First-principles data

| Crystal | Theory | Remark | Mass density [g cm⁻³] |
|---|---|---|---|
| amorphous Si37Se63 | r2SCAN+rVV10 | a learned potential made the glass | 3.29 |